Within hybrid DFT (HSE06), SnBr4·5H2O in C2/c is found to have a theoretical band gap of 3.56 eV.
hexagonal La2O3 in P-3m1 was studied in hybrid DFT (HSE06), where its theoretical band gap equals 5.31 eV. As measured, La2O3 (P-3m1) has a band gap of 5.4 eV.
Within optPBE-vdW, TaNbS2 in P-31m is found to have a theoretical band gap of 0.00 eV.
Within HSE06+D3, IF5 in Cmc21 (under 4 GPa) is found to have a theoretical band gap of 6.07 eV.
chalcostibite CuSbS2 was studied in N12-SX, where its theoretical band gap equals 1.63 eV. In experiments on it, the band gap is 1.5 eV (approximate).
Within DFT-PBEsol, KAcSe2 in R-3m (-1% (0001) biaxial strain) is found to have a theoretical band gap of 2.32 eV.
Au2Y6TeSe3 in C2/m was studied in r2SCAN+rVV10, where its theoretical band gap equals 0.00 eV.
Within hybrid DFT (HSE06), ZrLi2O3 in C2/c is found to have a theoretical band gap of 5.83 eV.